Calculated properties

Hf1 Mo3 N4 (I4/mmm), on the lattice of HfTi3N4
functional: r2SCAN
theoretical E_gap: 0.0 eV

Ir3 Pt3 Zr10 (P-62m)
functional: r2SCAN
elastic shear modulus: 43 GPa

Al2 Ga1 S6 Sc1 (C2/c)
functional: r2SCAN
theoretical rate of change of the minimum vertical gap with the natural logarithm of volume: 0.42 eV
bulk modulus under hydrostatic loading: 73.8 GPa

TiSnSb (Fddd)
functional: r2SCAN
DOS at the Fermi level: 0.52 per eV per atom

C4H3Cl4O4Rb (P-1)
functional: r2SCAN and r2SCAN+rVV10
static dielectric constant: 4

BaV2MoO8 (C2/m)
functional: r2SCAN+U
density ρ: 3.98 g cm⁻³

Au1 Ba2 Cu1 (R3m), -2.4% uniaxial strain along [1-100]
functional: HSE06
theoretical E_gap: 0.0 eV

C1 La2 Pd1 Ru1 (P4/mmm)
functional: r2SCAN
lightness in the CIE L*a*b* color space: 76
CIE a*: -1
b* coordinate in CIELAB colour space: 7
chroma (C*ab): 7